First-principles data

rhombohedral Ga2O3 (01-12) deposited on BaSb2O6 (10-11) by r²SCAN+rVV10 with HSE06 band edges → valence-band edge of Ga2O3 above that of BaSb2O6 0.320 eV, conduction-band edge of Ga2O3 above that of BaSb2O6 0.0895 eV
hexagonal LuPdIn intermetallic [P-62m, no. 189] by DFT-r2SCAN → free-carrier plasma frequency 4.03 eV, rms band velocity at the Fermi level 4.23 ×10⁵ m/s, ρ_0 × λ 15.2 ×10⁻¹⁶ Ω m², minimum plasma frequency 3.35 eV, ħω_p (max) 5.13 eV, product of resistivity and electron mean free path along the most favourable axis 9.49 ×10⁻¹⁶ Ω m²
monoclinic KNd(SO4)2·H2O [P2_1/c, no. 14] by DFT-r2SCAN → C44 19.7 GPa, C55 26.9 GPa, C66 21.1 GPa, C15 5.3 GPa, C25 10.9 GPa, C35 6.4 GPa
orthorhombic cerium platinum hydride CePtH [Cmcm, no. 63] by DFT-r2SCAN → Ce 5d orbital occupancy per atom 2.1, normalized first moment of the occupied Ce 5d projected density of states about E_F -3.34 eV, Ce 4f orbital occupancy per atom 1.1, normalized first moment of the occupied Ce 4f projected density of states about E_F -0.63 eV, Pt 5d orbital occupancy per atom 9.0, normalized first moment of the occupied Pt 5d projected density of states about E_F -3.14 eV
La5RhBi2 [Pnma], neutral Rh vacancy by r²SCAN+rVV10 → change in total cell magnetization due to one vacancy 1.86 Bohr magnetons
orthorhombic rubidium nickel uranium sulfide RbNiUS3 [Cmcm, no. 63] by DFT-r2SCAN → formation energy -1.48 eV per atom
K2Cu3As4O12 [C2/m] by DFT-r2SCAN → B/G 1.86, speed of longitudinal sound waves 4.43 km/s, shear sound velocity 2.48 km/s, average sound velocity 2.76 km/s, Debye temperature (Θ_D) 341 K, minimal lattice thermal conductivity (k_min) 0.90 W/m·K
BaSi2O5 (100)/GeSe (100) interface by r²SCAN+rVV10 → work of separation W_sep 0.380 J/m², closest atomic contact across the interface 3.10 Å, interface dipole barrier -0.936 eV